DFT results

r2SCAN gives Zr6CON (space group P42nm, #102) an intraband plasma frequency of 3.13 eV, a root-mean-square Fermi velocity of 3.70 ×10⁵ m/s, a product of electrical resistivity ρ and carrier mean free path λ of 19.5 ×10⁻¹⁶ Ω m², a minimum plasma frequency of 2.46 eV, a largest principal plasma frequency of 4.15 eV and an electrical resistivity times electron mean free path (ρ·λ) for transport along the best axis of 11.7 ×10⁻¹⁶ Ω m².
PBEsol gives MgGeP2O8 (space group C2/m, #12) (remark: without LO-TO splitting) a highest optical phonon frequency at Γ of 1206 cm^-1.
HSE06 predicts that SrLaMo2O8 (space group I-4, #82) has a size of the largest magnetic moment inside any molybdenum atomic sphere of 0.44 μB.
r2SCAN gives YAu2Ge2 (space group I4/mmm, #139) a n(Y 4d) per atom summed over filled states of 2.1, an EF-referenced center of mass of the occupied Y 4d partial DOS of -2.81 eV, a n(Au 5d) per atom summed over filled states of 9.6, an EF-referenced center of mass of the occupied Au 5d partial DOS of -5.51 eV, a n(Ge 4s) per atom summed over filled states of 1.4 and an EF-referenced center of mass of the occupied Ge 4s partial DOS of -9.62 eV.
PBEsol predicts that Ca2AuAg (space group P4/mmm, #123) has a bulk elastic modulus of 50 GPa.
r2SCAN gives CuSeO4 (cupric selenate) (space group C2/c, #15) a mean atomic volume of 14.3 Å^3/atom.
r2SCAN gives Mn2NiPtN (space group P4/mmm) a D(EF) with spin-orbit interaction of 0.30 per eV per atom and an E_coh (SOC) of 4.73 eV/atom.
r2SCAN with HSE06 band edges gives the Cu interstitial (Cu_i) in strontianite (strontium carbonate) (space group Pnma, #62) (remark: further charges may be stable) a zero-phonon line (ZPL) for hole capture at q = -1 of 4.77 eV, a relaxation energy for hole capture in charge state -1 of 1.64 eV, an average phonon energy for hole capture in charge state -1 of 49 meV, a lower bound on the Huang–Rhys factor S for hole capture in charge state -1 of 33.7, a classical barrier ΔEb for non-radiative hole capture in the -1 charge state of 1.50 eV and an Eem (radiative h⁺ capture, initial charge -1) of 3.13 eV.
r2SCAN predicts that LaFe2Al2B (space group P4/mmm) has a principal component of the electric field gradient at the aluminum site of -0.20 ×10²¹ V/m², a ηQ(Al) of 0.43, an Al quadrupolar coupling magnitude of 0.699 MHz, an Al NQR frequency ν_NQR (highest line) of 0.203 MHz, a principal component of the electric field gradient at the boron site of 1.37 ×10²¹ V/m² and a ηQ(B) of 0.05.
r2SCAN+U predicts that BaCrUO6 (space group C2, #5) has an E above hull of 113 meV per atom and a crystal density of 6.05 g/cm³.
MACE-MPA-0 (machine-learned potential) gives ZrRuCoAl (space group F-43m) a formation enthalpy of -0.59 eV/atom.
HSE06 predicts that BaPt3P2 (space group C2/m, #12) has a calculated energy band gap of 0.24 eV.
r2SCAN+rVV10 gives grumiplucite (Bi2HgS4) a bulk elastic modulus of 36 GPa.
evGW@r2SCAN predicts that HgMg3S2Se2 (space group Pmm2, #25) has a calculated smallest direct gap of 3.054 eV.
r2SCAN gives LaLuO3 (lanthanum lutetium oxide) (space group P3m1, #156) (+0.8% biaxial strain in the (11-20) plane) a directionally averaged hole effective mass (harmonic mean) of 1.230 mₑ.
r2SCAN with HSE06 band edges predicts that Mg on La's site in LaAgOTe (space group P4/nmm) (in the growth that favours it most) has a defect formation energy E^f for a mid-gap Fermi level of 0.62 eV.
r2SCAN gives CaS3 (space group Aea2) (on the lattice of SrS3) (remark: doubtful) an average high-frequency dielectric constant of 4.896 and a static refractive index n(0) averaged over directions of 2.213.
r2SCAN+rVV10 predicts that hexagonal Co(0001) on top of hexagonal GaN(0001)A (remark: this method failed a lab check: work of separation) has an ideal work of separation (W_sep) of 3.18 J/m².
r2SCAN predicts that CaRh4Sb2 (space group P42/mnm, #136) has a n(Rh 4d) per atom summed over filled states of 8.5, an EF-referenced center of mass of the occupied Rh 4d partial DOS of -2.59 eV, a n(Sb 5s) per atom summed over filled states of 1.5, an EF-referenced center of mass of the occupied Sb 5s partial DOS of -10.63 eV, a n(Sb 5p) per atom summed over filled states of 3.4 and an EF-referenced center of mass of the occupied Sb 5p partial DOS of -4.25 eV.
r2SCAN+rVV10 predicts that Co(C2H8N2)(C2O4) (space group P-1, #2) has a specific heat cv at 298 K of 0.944 J/(g K).
r2SCAN gives UOs2Si2 (space group I4/mmm, #139) a n(Si 3p) per atom summed over filled states of 2.7 and an EF-referenced center of mass of the occupied Si 3p partial DOS of -4.14 eV.
r2SCAN+rVV10 predicts that RbKNp2Cl8 (space group P-1, #2) has a Np-projected spin moment magnitude from a calculation with spin-orbit coupling of 3.54 μB.
r2SCAN+rVV10 gives Ce2CuBr8 (space group P1) a formation enthalpy of -1.67 eV/atom.
r2SCAN gives Ca2LaNbO6 (space group R3) (-1% biaxial strain in the (0001) plane) a mean atomic volume of 14.3 Å^3/atom.